Simulation summary

We ran DFT (r2SCAN) on Ti2Be3Ga (R-3m, No. 166) and found that its density is 4.41 g/cm³, its energy above competing phases is -3 meV/atom, its cohesive energy is 4.28 eV/atom and its states at Fermi level is 0.17 per eV per atom. When Ba2OI2 (Ibam, No. 72) is calculated with DFT (PBE), the density is 4.86 g/cm³, the energy above competing phases is -69 meV/atom and the cohesive energy is 4.13 eV/atom.